SrHfO3/BaSnO3 on SrHfO3(001) was studied in a dielectric-dependent hybrid+SOC (remark: this method failed a lab check: barrier for electrons), where its electron barrier from the first layer into the second equals -3.248 eV.
Pd₅ZnAl₄ (No. 123) was studied in r²SCAN, where its plasma frequency equals 7.43 eV, its rms Fermi velocity equals 9.78 ×10⁵ m/s, its resistivity times mean free path equals 8.87 ×10⁻¹⁶ Ω m², its lowest plasma frequency equals 7.17 eV, its highest plasma frequency equals 7.55 eV and its resistivity times mean free path along best axis equals 8.43 ×10⁻¹⁶ Ω m².
Within r²SCAN, CaLaNi (No. 63) is found to have a lattice constant a of 3.905 Å, a lattice constant b of 22.10 Å, a lattice constant c of 4.101 Å, a density of 4.461 g/cm³ and a mean distance to the nearest neighbour of 2.966 Å.
Pt5ZnAs (P4/mmm) was studied in r²SCAN, where its superconducting temperature at other mu star (0.10) equals 0.32 K and its superconducting temperature at other mu star (0.16) equals 0.00 K.